Simulation summary

Formula  Space group  Case  experiment  Method  Remark  Computed energy band gap [eV]
Hf2CuAl3  P63/mmc, No. 194  -  -  r²SCAN  -  0.0
WNbGeSi3  P4mm, No. 99  -  -  GGA-PBE  -  0.0
Ge5Si  P3m1, No. 156  at p = 0.5 GPa  -  GW (G₀W₀@PBE)  doubtful: the step to a band edge, which was taken from another method's bands, may not hold here  0.7
LuGaWO6  P312, No. 149  -  -  HSE  -  4.4
Rh2CuTl2Sn  Cmmm, No. 65  -  -  r²SCAN  -  0.0
Li4CuFe3O8  R-3m  -  -  r2SCAN+U  -  0.6
Ag  C2/m, No. 12  +2.4% (001) biaxial strain, out-of-plane dimension fixed  unstrained Ag (phase not stated): band gap = 0 eV (a metal, no gap)  SCC-DFTB (tight binding)  -  0.0
In2AlP2Sb  I-4m2  on the lattice of Ga2AlP2Sb  -  GGA-PBEsol  -  0.7